DFT results

Compound	Symmetry	Functional	Remark	Result
NaCs2P7	P1, triclinic	r2SCAN	-	magnetic moment per formula unit 0.00 μB
AlMg2AgTe4	I-42m, tetragonal	r²SCAN+rVV10	-	total magnetic moment per formula unit 0.00 Bohr magnetons
BrCl	Cmcm, orthorhombic	rev-vdW-DF2	-	total moment μ_tot 0.00 μB per formula unit
Sc4O5	I4/m, tetragonal	r2SCAN	-	total magnetic moment per formula unit 0.00 μB
FeP2O7	C2, monoclinic	r²SCAN+U	-	total magnetic moment per formula unit 0.00 Bohr magnetons
Fe5Mn3Pt2	R-3m	PBE	doubtful; another spin order may be lower	net moment 20.33 μB/formula unit
PdPbBr6	P4_2/m, tetragonal	r²SCAN+rVV10	-	total moment μ_tot 0.00 μB per formula unit
Zn4MgS5	Cmc2_1, orthorhombic	r2SCAN	-	magnetic moment 0.00 μB/formula unit
ZrMgN2	I4_1/amd, tetragonal	r2SCAN	-	total magnetic moment per formula unit 0.00 μB
InLaS3	Pnma, orthorhombic	r²SCANh	-	magnetic moment per formula unit 0.00 μB
Al16Cu12Li	I-43m, cubic	PBEsol	-	magnetic moment per formula unit 0.00 μB
KSbTeSe	Pm, monoclinic	r²SCAN+rVV10	-	total spin moment 0.00 μB/formula unit
LiKS	P4/nmm, tetragonal	r²SCAN+rVV10	-	total magnetic moment 0.00 μB per formula unit
CaLa3Ge2	Pmc21	r2SCAN	-	magnetic moment 2.86 μB per formula unit
FeMn3Nb4	Pmmm, orthorhombic	PBEsol	other calculations of this phase find no net moment	total spin moment per formula unit 0.65 μB
RhFeSrNaO6	R3, rhombohedral	r²SCAN+U	-	net magnetic moment 0.00 μB per formula unit
Sr2Sn3O8	C2/m	r2SCAN	-	magnetic moment 0.00 μB per formula unit
PtFeNi6	Cmmm	LDA	another spin order may be lower	magnetic moment 6.40 μB/formula unit
PbGeS3	Cc, monoclinic	r²SCAN+rVV10	-	net magnetic moment 0.00 μB per formula unit
CaAc3	Pm-3m	PBE	-	magnetic moment 0.00 μB per formula unit
double perovskite MoFeCa2O6	-	PBEsol	-	net moment per formula unit 4.0 μB
Co6PtNi	C2/m	HSE06	-	magnetic moment 13.00 μB per formula unit
RuBiO5	P1, triclinic	r2SCAN	-	total magnetic moment 0.00 μB/formula unit
PdVTi2	P4/mmm, tetragonal	r2SCAN	-	net moment 0.00 μB/formula unit
LiScC2N4	C2/m, monoclinic	r2SCAN	-	total moment μ_tot 0.00 μB per formula unit
KNiRhCl6	P-31m	r²SCAN+rVV10	another spin order may be lower	total spin moment 2.00 μB per formula unit
wadsleyite (Mg2SiO4)	-	r2SCAN	-	net magnetic moment 0.00 μB per formula unit
CPNF2	P2_1/m, monoclinic	r²SCAN+rVV10	-	total magnetic moment 0.00 μB/formula unit
NiPuO2(OH)4·2H2O	I4	r²SCAN+rVV10	-	total spin moment 4.00 μB per formula unit
Sn2Fe3Mn3	P-6m2, hexagonal	LDA	another spin order may be lower	magnetic moment 13.89 μB per formula unit
Sc7O3N4	R3m, rhombohedral	r2SCAN	-	net magnetic moment 0.00 μB per formula unit
TlCoO3	Pnma	r2SCAN	-	total magnetic moment per formula unit 0.00 Bohr magnetons